First-principles data

Task: estimate the GGA-PBEsol result for wurtzite CdSe.
Answer: conventional cell volume (Z = 2) 112.5 Å³

Q: What does r2SCAN+rVV10 give for the strontium beryllium phosphide SrBe₂P₂ (space group I4/mmm)?
A: The conventional cell volume (Z = 2) is 166.9 Å³ and the volume per atom is 16.69 Å³.

Task: estimate the BEEF-vdW result for the niobium cobalt nickel silicide Nb₃Co₂NiSi₃ (space group P3m1).
Answer: conventional cell volume (Z = 1) 138.5 Å³ and volume per atom 15.38 Å³

Q: What does r2SCAN meta-GGA give for Ge₃MgNiO₈ (space group R3̄m)?
A: The conventional cell volume (hexagonal axes, 39 atoms) is 420.8 Å³.